{"formula": "SnRuSc(001)", "sg": "I4/mmm", "xc": "RPA, on RPBE's structures", "adsorption energy of CO in the random phase approximation [eV]": -0.53}